Calculated properties

Within r²SCAN, thortveitite-type Ca2As2O7 is found to have an arsenic 4s occupation number per atom of 0.5, an occupied As 4s band centre relative to the VBM of -8.04 eV, an arsenic 4p occupation number per atom of 1.2, an occupied As 4p band centre relative to the VBM of -4.26 eV, an oxygen 2p occupation number per atom of 5.1 and an occupied O 2p band centre relative to the VBM of -1.87 eV.
Se substituting for Sb (site 1 of 2) in Zn2Sn2AsSb3 in C2 (1 in 12) was studied in r²SCAN (remark: doubtful), where its substitution energy equals -0.2 eV.
SrCa2RhO6 in P21/c was studied in r²SCAN, where its largest sphere-integrated spin magnetic moment equals 1.28 μB and its E(best non-AM order) − E(best AM order) equals -5.6 meV per magnetic atom.
Within r²SCAN, YSc2N3 in Immm, No. 71 (300 K) is found to have a cubic anharmonic force as a percentage of the harmonic force at classical thermal displacements of 11, a % of heat-carrying phonon scattering from 4ph processes of 10 and a percentage of lattice thermal conductivity from wave-like tunnelling of 4.
La on Hf's site next to W on Hf's site in HfZrO4 in Pc (an ordered alloy) was studied in HSE06 (remark: some electrons of La_Hf–W_Hf(-4) may be the host's own), where its charge-state transition level (2-/4-) referenced to the VBM equals 5.02 eV and its charge-state transition level (2-/4-) under the CBM equals 0.56 eV.
Within PET-OMAD-S (machine-learned potential), CaCu2Ga3 in P6/mmm, No. 191 is found to have a shear modulus (VRH average) of 45.15 GPa, an E_VRH of 112.8 GPa, a C11 of 123.6 GPa, a C12 of 38.66 GPa, a C13 of 47.27 GPa and a C33 of 171.5 GPa.
Within CAM-B3LYP, KHF2 in R-3m is found to have a theoretical bandgap energy of 11.7 eV.
Sc4Rh2InGa in R-3m, No. 166 was studied in r²SCAN, where its real dielectric function ε1(633 nm) equals 1.2 and its imaginary dielectric function ε2(633 nm) equals 6.1.
Ba6Ga2N6H3F in P-1, No. 2 (gap: HSE06, wavelength: 193, period: 100, width: 30, height: 150) was studied in r2SCAN with the gap of HSE06, with independent particles, where its thin-film refractive index (n) at λ = 193 nm equals 2.20 and its optical constant k of the film at 193 nm equals 1.07.
Mg14FeCrO16 in Pmmm, No. 47 was studied in r2SCAN+U, where its Vzz(Fe) equals 18.2 ×10²¹ V/m², its Fe quadrupolar asymmetry parameter ηQ equals 0.02, its Vzz(Cr) equals -8.25 ×10²¹ V/m², its Cr quadrupolar asymmetry parameter ηQ equals 0.71, its Cr quadrupolar coupling constant CQ (absolute value) equals 29.9 MHz and its maximum chromium nuclear quadrupole resonance (NQR) frequency equals 16.2 MHz.
Within r2SCAN+rVV10, K4PH in C2/c, No. 15 is found to have an average Bader volume of K of 28.8 Å3, an average Bader volume of P of 65.8 Å3 and an average Bader volume of H of 26.8 Å3.
Within r2SCAN+rVV10, the Ge_Al defect (next to 3 P and 1 Sb) in Al5PAsSb3 in R3m, No. 160 (site fraction 1/20) (remark: doubtful: the moment doesn't fit the electron count, so bands are partly filled on this k-mesh) is found to have a M_tot per cell of 0.556 μB and a maximum atom-resolved spin moment of 0.092 μB.